{"formula": "triclinic C22H24Cl2Cu2F2N4O12", "sg": "P-1", "xc": "r2SCAN+rVV10", "O–Cl nearest-neighbor distance [Å]": 1.45, "N–Cu nearest-neighbor distance [Å]": 1.87}
{"formula": "orthorhombic Co2 Ga1 Ge1 Mn2", "sg": "Pmc2_1", "xc": "r2SCAN meta-GGA", "Co–Ge nearest-neighbor distance [Å]": 2.33, "Co–Ga nearest-neighbor distance [Å]": 2.39, "Mn–Co nearest-neighbor distance [Å]": 2.52}
{"formula": "Mg2RuZn", "sg": "Imm2", "xc": "r2SCAN meta-GGA", "Ru–Zn nearest-neighbor distance [Å]": 2.60, "Mg–Ru nearest-neighbor distance [Å]": 2.72, "Mg–Zn nearest-neighbor distance [Å]": 2.72}
{"formula": "tetragonal Au2 Ca1 Mg2", "sg": "I4/mmm", "xc": "r2SCAN meta-GGA", "Mg–Au nearest-neighbor distance [Å]": 2.73, "Ca–Au nearest-neighbor distance [Å]": 3.30}